Simulation summary

r2SCAN meta-GGA run on MgAg₁₄Ge (Amm2, no. 38) finished: maximum ρλ over the transport axes = 15.1 ×10⁻¹⁶ Ω m²
r2SCAN meta-GGA run on Y4Au2In5 (P2/m) finished: maximum ρλ over the transport axes = 27.1 ×10⁻¹⁶ Ω m²
r2SCAN meta-GGA run on Zr₂CuZn₆ (P3̄m1, no. 164) finished: maximum ρλ over the transport axes = 13.9 ×10⁻¹⁶ Ω m²
r2SCAN meta-GGA run on Sr₂PtCu₃Sb₄ (P4̄m2, no. 115) finished: maximum ρλ over the transport axes = 32.8 ×10⁻¹⁶ Ω m²
r2SCAN meta-GGA run on RhPtAl (I4mm, no. 107) finished: maximum ρλ over the transport axes = 11.7 ×10⁻¹⁶ Ω m²
r2SCAN meta-GGA run on La₂MgAu₃Zn₄ (P4̄m2, no. 115) finished: maximum ρλ over the transport axes = 18.4 ×10⁻¹⁶ Ω m²
r2SCAN meta-GGA run on Sc3RuGa2 (P4/mmm) finished: maximum ρλ over the transport axes = 18.7 ×10⁻¹⁶ Ω m²
r2SCAN meta-GGA run on Ta₃Nb₆W (P2₁/m, no. 11) finished: maximum ρλ over the transport axes = 8.00 ×10⁻¹⁶ Ω m²
r2SCAN meta-GGA run on Y5Ni2In4 (Pbam) finished: maximum ρλ over the transport axes = 55.0 ×10⁻¹⁶ Ω m²
r2SCAN meta-GGA run on Ir₃Te₄Se₂ (C2/m, no. 12) finished: maximum ρλ over the transport axes = 167 ×10⁻¹⁶ Ω m²
r2SCAN+rVV10 run on Sn₄Sb₂AsSe (Fmm2, no. 42) finished: maximum ρλ over the transport axes = 22.2 ×10⁻¹⁶ Ω m²
r2SCAN meta-GGA run on EuRuGe (P4/nmm) finished: maximum ρλ over the transport axes = 41.7 ×10⁻¹⁶ Ω m², degree of spin polarization of the current = 76 %